| Crystal | Space group | Method | Remark | Result |
|---|---|---|---|---|
| Al6Ga3CdHg3Pt3Ir8 | Pmm2, #25 | r2SCAN meta-GGA | - | total magnetization per formula unit 0.00 μB |
| IrCo4Ag3 | P3m1 | TASK | another spin order may be lower | magnetic moment 8.16 μB/formula unit |
| Cu4CdMnSi2Se8 | Pm, #6 | mBJ | another spin order may be lower | magnetic moment per formula unit 5.00 μB |
| Ru3Co2Cu | Amm2 | DFT (PBEsol) | another spin order may be lower | magnetic moment 2.73 μB/formula unit |
| CuBeF4 | P21/c, #14 | MVS | other calculations of this phase find no net moment | total magnetic moment 1.00 μB per formula unit |
| AgCuAl2O4 | P-6m2 | r2SCAN meta-GGA | - | magnetic moment 0.00 μB/formula unit |
| FeRe4Hf9 | P63/mmc, #194 | r2SCAN meta-GGA | the magnetic order is undecided | net moment per formula unit 0.00 μB |
| LiO2 | Pnma | r2SCAN meta-GGA | - | magnetic moment 1.00 μB/formula unit |